Task: estimate the r2SCAN+rVV10 result for tetragonal Cs2SiAs2 [P4_2/mcm].
Answer: cell volume 349.8 Å³ and number of formula units Z 2

Task: estimate the SevenNet-l3i5 (machine-learned potential) result for HfZrO4 [P21/m].
Answer: cell volume 138.3 Å³ and number of atoms in the cell 12

Task: estimate the GAM result for rhombohedral MgAl2O4 [R3m].
Answer: cell volume (hexagonal axes) 406.0 Å³ and number of atoms in the cell 42

Q: What does r2SCAN+U give for monoclinic Ca8PbCu7F32 [P2]?
A: The cell volume (48 atoms) is 620.6 Å³.

Q: What does LDA give for rhombohedral ordered Cd0.75Hg0.25S0.75Se0.25 [R3m]?
A: The cell volume (hexagonal axes) is 598.1 Å³ and the number of atoms in the cell is 24.

Q: What does SG4 give for orthorhombic Zr2InAl [Pmmm]?
A: The cell volume is 80.48 Å³, the number of formula units Z is 1 and the volume per atom is 20.12 Å³.

Q: What does MACE-MPA-0 (machine-learned potential) give for monoclinic CdAl4SbAs3Se [Pm]?
A: The cell volume is 511.0 Å³, the number of atoms in the cell is 20 and the volume per atom is 25.55 Å³.

Task: estimate the r2SCAN result for tetragonal CaMgNiGe2 [I-4m2].
Answer: cell volume (Z = 2) 184.9 Å³

Q: What does PET-MAD-S 1.6+D3(BJ) (machine-learned potential) give for stannite Ag2CdSnS4?
A: The cell volume is 386.3 Å³, the number of atoms in the cell is 16 and the volume per atom is 24.14 Å³.

Task: estimate the r2SCAN+D3(BJ) result for monoclinic HfTiVSe6 [Cm].
Answer: cell volume 404.1 Å³ and number of atoms in the cell 18

Q: What does r2SCAN give for Rb2CO3 [P21/c]?
A: The cell volume (24 atoms) is 431.5 Å³ and the volume per atom is 17.98 Å³.

Q: What does rVV10 give for monoclinic SnTiPt2Se8 [P2/m]?
A: The cell volume (12 atoms) is 284.6 Å³.

Q: What does PBEsol give for cubic Sc3GaO [Pm-3m]?
A: The cell volume (Z = 1) is 79.59 Å³.

Q: What does CHGNet 0.3.0 (machine-learned potential) give for monoclinic Sn2Cu5S7 [C2]?
A: The cell volume is 558.4 Å³ and the number of formula units Z is 2.

Task: estimate the r2SCAN result for CaCdSn [P-62m].
Answer: cell volume 238.3 Å³ and number of atoms in the cell 9

Q: What does r2SCAN give for tetragonal YBi2Cu2O4Se2 [I4/mmm]?
A: The cell volume (22 atoms) is 371.4 Å³ and the volume per atom is 16.88 Å³.